Simulation summary

Calculations on α-GeTe [R3m] with DFT-PBEsol yield a volume of the conventional unit cell (hexagonal axes, 6 atoms) of 157.1 Å³.

Calculations on GaIn5As2Sb4 [No. 5] with DFT-PBEsol yield a volume of the unit cell (24 atoms) of 751.2 Å³.

Calculations on the Fe-Al compound Fe3Al [No. 225] with DFT-PBEsol yield a unit cell volume (Z = 4) of 181.5 Å³.

With rVV10, we obtain for SnGeSb2S5 [R3m] a unit-cell volume (hexagonal axes, 27 atoms) of 677.7 Å³.

With DFT-PBEsol, we obtain for Sr3PbSn2O9 (strontium lead tin oxide) [No. 164] a volume of the conventional unit cell of 209.5 Å³ and a number of atoms in the cell of 15.

Calculations on HgZnSTe [No. 156] with PET-OMat-S (machine-learned potential) yield a cell volume of 112.8 Å³ and a number of atoms in the cell of 4.

With r²SCAN+U, we obtain for BaUTaO6 (barium uranium tantalum oxide) [No. 163] a unit cell volume of 306.0 Å³, a number of formula units Z of 2 and a volume per atom of 17.00 Å³.

Calculations on Tl2MgS2 (thallium magnesium sulfide) [No. 164] with r²SCAN+rVV10 yield a conventional cell volume (5 atoms) of 123.4 Å³.

With DFT-PBE, we obtain for the Sm-Co-Ga compound Sm6Co2Ga [No. 71] a cell volume V of 929.2 Å³ and a number of atoms in the cell of 36.

Calculations on NbCsTeO6 [No. 46] with DFT-r2SCAN yield a unit cell volume of 553.7 Å³, a number of formula units Z of 4 and a volume per atom of 15.38 Å³.

With DFT-HSE06, we obtain for Al4CO4 [No. 36] a unit cell volume (36 atoms) of 445.9 Å³.

Calculations on PbCdSe2 (lead cadmium selenide) [No. 186] with PET-OMat-S (machine-learned potential) yield a unit cell volume of 252.8 Å³, a number of formula units Z of 2 and a volume per atom of 31.60 Å³.